{"compound": "RbNaBe2Sb2", "space_group": "P-3m1, no. 164", "method": "r2SCAN", "magnetic moment [μB/formula unit]": 0.00}
{"compound": "NdDyTe2", "space_group": "R-3m, no. 166", "method": "r²SCAN+rVV10", "remark": "4f moments left out", "magnetic moment [μB/formula unit]": 0.00}
{"compound": "cubic K2PdBr6", "method": "HSE06+D3", "magnetic moment [μB/formula unit]": 0.00}
{"compound": "Ni7Cu2", "space_group": "C2/m", "method": "PBEsol+SOC", "remark": "another spin order may be lower", "magnetic moment [μB/formula unit]": 3.50}
{"compound": "CsHf8Zr4N16", "space_group": "R-3m, no. 166", "method": "r2SCAN", "magnetic moment [μB/formula unit]": 0.00}
{"compound": "ScRu2Si2", "space_group": "I4/mmm, no. 139", "method": "r2SCAN", "magnetic moment [μB/formula unit]": 0.00}
{"compound": "Cs3SrAlSn3", "space_group": "Cmc21, no. 36", "method": "r2SCAN", "magnetic moment [μB/formula unit]": 0.00}
{"compound": "BaPt6P2", "space_group": "Pa-3, no. 205", "method": "r2SCAN", "magnetic moment [μB/formula unit]": 0.00}